{"formula": "defect stannite ZnIn2Se4", "sg": "I-42m", "xc": "r²SCAN+rVV10", "total magnetic moment per formula unit [μB]": 0.00}
{"formula": "Ba3RuFe2Se9", "sg": "P-3m1", "xc": "PBEsol", "remark": "another spin order may be lower", "total magnetic moment per formula unit [μB]": 9.28}
{"formula": "CaAg2", "sg": "P63/mmc", "xc": "r2SCAN", "net magnetic moment [μB per formula unit]": 0.00}
{"formula": "Li2NiIn intermetallic", "sg": "F-43m, no. 216", "xc": "r²SCAN+rVV10", "total magnetic moment per formula unit [μB]": 0.00}
{"formula": "Pd12Pt5Ag", "sg": "C2/m", "xc": "r2SCAN", "total spin moment per formula unit [μB]": 6.64}
{"formula": "BaCdOS", "sg": "Pnma", "xc": "r2SCAN", "net magnetic moment [μB/formula unit]": 0.00}
{"formula": "GdPtHgZn", "sg": "F-43m", "xc": "PBEsol", "remark": "another spin order may be lower", "total spin moment [μB/formula unit]": 7.13}
{"formula": "FeRu3Si4 (iron ruthenium silicide)", "sg": "R3, no. 146", "xc": "r2SCAN", "remark": "the magnetic order is undecided", "total magnetic moment per formula unit [μB]": 0.1}
{"formula": "Ir3PtSn4", "sg": "Pmn21", "xc": "LDA", "magnetic moment per formula unit [μB]": 0.00}
{"formula": "CuHgMnF6 (copper mercury manganese fluoride)", "sg": "P-31c, no. 163", "xc": "r2SCAN", "remark": "another spin order may be lower", "total spin moment [μB per formula unit]": 4.00}
{"formula": "Mg3HfFe8", "sg": "R3m", "xc": "r2SCAN", "total magnetic moment [μB/formula unit]": 18.18}
{"formula": "KLiRh2Pb5 intermetallic", "sg": "I4/mcm, no. 140", "xc": "r2SCAN", "total spin moment [μB/formula unit]": 0.00}
{"formula": "La3Pd3GaP2", "sg": "P63/mmc", "xc": "r2SCAN", "total magnetic moment [μB/formula unit]": 0.55}
{"formula": "Ba2Bi intermetallic", "sg": "I4/mmm, no. 139", "xc": "r2SCAN", "magnetic moment [μB/formula unit]": 0.00}
{"formula": "PdCuBe4 intermetallic", "sg": "F-43m, no. 216", "xc": "r²SCAN+rVV10", "net magnetic moment per f.u. [μB]": 0.00}
{"formula": "spinel ZnCr2Se4", "xc": "r2SCAN", "total magnetic moment [μB per formula unit]": 6.00}